Simulation summary

## Cu₂Ga₂STe₃ [No. 5]
r2SCANh results
conventional cell volume: 397.5 Å³
number of formula units Z: 2

## In3GaAl2P6 [C222]
hybrid DFT (HSE06) results
conventional cell volume: 548.8 Å³
number of formula units Z: 2
volume per atom: 22.86 Å³

## InGa₅Te₆ [No. 8]
r2SCAN+D3(BJ) results
conventional cell volume: 751.2 Å³
number of atoms in the cell: 24
volume per atom: 31.30 Å³

## PtAl₄ [No. 87]
MEAM (force field) results
conventional cell volume (Z = 2): 151.0 Å³

## Li₄Cr₃(CO₃)₆ [No. 2]
r2SCAN+U results
conventional cell volume (31 atoms): 304.4 Å³

## SrCaHgF₆ [No. 44]
DFT (r2SCAN) results
conventional cell volume (18 atoms): 262.9 Å³
volume per atom: 14.61 Å³

## LaYP2O8 [I-4m2]
SevenNet-0 (machine-learned potential) results
conventional cell volume (Z = 2): 316.8 Å³

## HfPd₉Ga₂ [No. 123]
DFT (r2SCAN) results
conventional cell volume: 180.7 Å³
number of formula units Z: 1
volume per atom: 15.06 Å³

## Ag2Ga [Cmcm]
hybrid DFT (HSE06) results
conventional cell volume (Z = 4): 206.9 Å³
volume per atom: 17.24 Å³

## CaNi₄As₃ [No. 62]
DFT (r2SCAN) results
conventional cell volume: 495.0 Å³
number of atoms in the cell: 32

## HgInPSe [No. 160]
DFT (r2SCAN) results
conventional cell volume (hexagonal axes): 328.6 Å³
number of formula units Z: 3
volume per atom: 27.38 Å³

## Hg6Se5S [C2]
r2SCAN+D3(BJ) results
conventional cell volume: 624.8 Å³
number of formula units Z: 2

## WMoS₂Te₂ [No. 8]
PET-OMAD-S+D3(BJ) (machine-learned potential) results
conventional cell volume: 241.4 Å³
number of formula units Z: 2

## TiMoInC [No. 187]
DFT (r2SCAN) results
conventional cell volume: 117.2 Å³
number of formula units Z: 2

## In₂Pb₅ [No. 166]
DFT-PBEsol results
conventional cell volume (hexagonal axes, 21 atoms): 607.9 Å³

## BaSr₂Sn₃O₉ [No. 123]
PET-OMAD-S+D3(BJ) (machine-learned potential) results
conventional cell volume: 200.1 Å³
number of formula units Z: 1
volume per atom: 13.34 Å³